Calculated properties

UPt2 (Cmcm) | HSE06 (remark: doubtful) | formation enthalpy: -1.19 eV atom⁻¹